1. Y4RhAg [F-43m]: r²SCAN volume of the conventional unit cell (96 atoms) 2459 Å³, volume per atom 25.61 Å³
2. TlInO2 [R-3m]: r²SCAN unit cell volume (hexagonal axes, Z = 3) 185.5 Å³, volume per atom 15.46 Å³
3. LaCoGeN [P4/nmm]: r²SCAN volume of the conventional unit cell 126.9 Å³, number of formula units Z 2, volume per atom 15.86 Å³
4. As [Pmma]: r²SCAN unit cell volume (8 atoms) 194.9 Å³, volume per atom 24.36 Å³